Computed values

1. Cr2InS4 (Fd-3m): r2SCAN asymmetry parameter η of the S EFG tensor 0.00, magnitude of e²qQ/h at the S site 11.4 MHz, highest ν_NQR(S) 5.72 MHz
2. Pd3AuSb6Te2 (R-3): r2SCAN asymmetry parameter η of the Pd EFG tensor 0.99, magnitude of e²qQ/h at the Pd site 41.7 MHz, highest ν_NQR(Pd) 11.1 MHz, principal component of the electric field gradient at the antimony site 6.03 ×10²¹ V/m², asymmetry parameter η of the Sb EFG tensor 0.95
3. V4AuC2S (P-6m2): r2SCAN asymmetry parameter η of the C EFG tensor 0.00, principal component of the electric field gradient at the sulfur site 2.37 ×10²¹ V/m², asymmetry parameter η of the S EFG tensor 0.00, magnitude of e²qQ/h at the S site 3.97 MHz, highest ν_NQR(S) 1.99 MHz
4. Nb14FePt (P4/mmm): r2SCAN asymmetry parameter η of the Fe EFG tensor 0.00